Calculated properties

tetragonal BeMg₃O₄ (space group I4̄2m, no. 121); r2SCAN meta-GGA; unit cell volume (Z = 2) 166.7 Å³
MgV2P2O10 (space group C2/m); r2SCAN meta-GGA; unit cell volume (Z = 2) 348.6 Å³
MgTiRuIr (space group Imm2); AM05; unit cell volume (8 atoms) 114.3 Å³
orthorhombic WAlS₄ (space group Cmmm, no. 65); optB88-vdW; unit cell volume 231.6 Å³; number of formula units Z 2
rhombohedral PbCaF₄ (space group R3̄m, no. 166); PBE+D3(BJ); unit cell volume (hexagonal axes) 284.8 Å³; number of formula units Z 3; volume per atom 15.82 Å³
BaCaYAsO6 (space group F-43m); MACE-MPA-0 (machine-learned potential); unit cell volume (Z = 4) 545.9 Å³
tetragonal Sc₃AlN₄ (space group I4/mmm, no. 139); PET-MAD-S 1.6 (machine-learned potential); unit cell volume 169.9 Å³; number of formula units Z 2
Ba2ZrTiO6 (space group Fm-3m); vdW-DF; unit cell volume 579.5 Å³; number of formula units Z 4
rhombohedral Sc₈Sn₃GeSe₄ (space group R3̄m, no. 166); DFT (PBEsol); unit cell volume (hexagonal axes) 1035 Å³; number of formula units Z 3
orthorhombic Sr₂Sn₃Ge (space group Imm2, no. 44); r2SCAN meta-GGA; unit cell volume 379.4 Å³; number of formula units Z 2
monoclinic Ni₂P₂O₇ (space group Cc, no. 9); r2SCAN+U; unit cell volume (44 atoms) 469.9 Å³; volume per atom 10.68 Å³
hexagonal LaAgAs (space group P6̄m2, no. 187); r2SCAN meta-GGA; unit cell volume 72.30 Å³; number of atoms in the cell 3